Simulation summary

intermetallic CaLa₅In₃ in P6̄2m by r2SCAN meta-GGA -> average Bader charge of Ca 1.20 e, average Bader charge of La 0.92 e, average Bader charge of In -1.93 e
intermetallic LaGa₂Al₂ in I4/mmm by r2SCAN meta-GGA -> ρa(300 K) 25 micro-ohm cm, ρ (I ∥ c) at 300 K 16 micro-ohm cm
intermetallic YAuGa₄ in Cmcm by r2SCAN meta-GGA -> unscreened Drude plasma frequency ħω_p 4.76 eV, lowest of the three principal unscreened plasma energies 4.24 eV, first (lowest) plasmon energy 13.48 eV, negative of the ratio of the real to the imaginary part of the permittivity at 633 nm 0.27, solar absorptance at zero transmittance 31 %, visible transmittance T_vis at a film thickness of 10 nm 15 %
intermetallic V₂Fe in P3̄m1 by r2SCAN meta-GGA -> Fe local moment 2.23 Bohr magnetons
orthorhombic GeS by rev-vdW-DF2 -> sliding barrier ΔE_slide 8.07 meV/Å^2, barrier height for layer gliding (at the higher-barrier gap where there are two) 8.07 meV/Å^2
YSeF in P6̄m2 by HSE06 hybrid DFT -> calculated electronic band gap 2.3 eV
barium silver selenide (Ba₄AgSe₃) in Pmmm by r2SCAN+rVV10 -> principal component of the electric field gradient at the silver site -7.29 ×10²¹ V/m², asymmetry parameter of the electric field gradient at Ag 0.04
thallium strontium copper chloride (TlSrCuCl₄) in P2₁/m by r2SCAN+rVV10 -> number of electrons in occupied 6s states per Tl atom 2.0, thallium 6s band centre (filled states only, valence band top at zero) -4.60 eV, number of electrons in occupied 6p states per Tl atom 0.7, number of electrons in occupied 3d states per Cu atom 9.8, copper 3d band centre (filled states only, valence band top at zero) -0.68 eV, number of electrons in occupied 3p states per Cl atom 5.6
amorphous Ge24Ga12Se64 by r2SCAN with HSE06's shift (remark: a learned potential made the glass) -> real part of the refractive index at 1550 nm 2.507
intermetallic PtCu in P4/mmm by r2SCAN meta-GGA -> nearest-neighbour Pt–Cu distance 2.64 Å
C₁₂H₁₄N₆Ni in P1̄ by HSE06 hybrid DFT -> calculated electronic band gap 4.5 eV
SrSnP₂O₈ in C2/m by WC (remark: doubtful: it includes the strain energy of another functional's geometry) -> formation enthalpy -2.4 eV per atom
intermetallic ZrNi₁₅Zn₄ in P4/mmm by r2SCAN meta-GGA -> Js 0.30 T, electron spin polarisation at εF -64 %
gallium tin vanadium oxide (GaSnVO₅) in P1̄ by r2SCAN+U -> mass density 5.11 g/cm³, energy above the lowest-energy combination of other phases 48 meV per atom
intermetallic TiCoPtCu in Pmmm, pressure: 6 GPa by OFR2 -> near-Fermi-level density of states (DOS, window half-width ≈ 0.2 eV) 0.243 states/eV per atom, mean carrier speed at the Fermi energy 3.463 10⁵ m/s
copper rhodium vanadium sulfide (CuRhVS₄) in Imma by r2SCAN + SOC -> orbital contribution to the Cu magnetic moment with spins oriented along the c axis 0.010 Bohr magnetons, orbital contribution to the Rh magnetic moment with spins oriented along the c axis 0.007 Bohr magnetons, orbital contribution to the V magnetic moment with spins oriented along the c axis -0.026 Bohr magnetons, orbital magnetic moment of copper with spins along the a axis 0.008 Bohr magnetons, orbital magnetic moment of rhodium with spins along the a axis 0.004 Bohr magnetons, orbital magnetic moment of vanadium with spins along the a axis -0.027 Bohr magnetons
P2₁/m HfTe₃(001)/P6₃mc CdSe(112̄0) by r2SCAN+rVV10 -> shortest film–substrate distance 3.50 Å, interface dipole Δ -0.136 eV
barium actinium platinum oxide (BaAc₂PtO₅) in P4/mbm by r2SCAN meta-GGA -> effective mass of conduction electrons within the a–b plane 0.64 m₀, c-axis electron effective mass 1.2 m₀
intermetallic Y₂AgZn₂ in C2/m by r2SCAN meta-GGA -> reflectivity (450 nm) 46 %, reflectivity (550 nm) 56 %, reflectivity (633 nm) 62 %, reflectivity (650 nm) 64 %
strontium manganese nitride (Sr₃MnN₃) in P6₃/m, ferromagnetic configuration by HSE06 hybrid DFT -> net magnetization 0.3 μB/atom
intermetallic Ca₂PtIn₃ in P6₃/mmc by r2SCAN meta-GGA -> reflectivity (450 nm) 54 %, reflectivity (550 nm) 56 %, reflectivity (633 nm) 56 %, reflectivity (650 nm) 57 %
Hg(AsF₆)F in P2₁/c by r2SCAN+rVV10 -> electron DOS effective mass 0.63 m₀, conduction band effective density of states Nc at 300 K 1.2e+19 per cm³, energy difference between the first and second conduction bands 0.71 eV, hole effective mass 10 m₀, hole density-of-states effective mass 12 m₀, effective density of states at the valence band edge at 300 K 9.9e+20 per cm³
intermetallic Zr₂Ir₅Ga in Pbam by r2SCAN meta-GGA -> DOS at EF with SOC 0.50 per eV per atom
ScInN2 in C2/m by DFT (PBEsol) (remark: doubtful) -> direction-averaged hole mass mh (harmonic mean) 0.675 m₀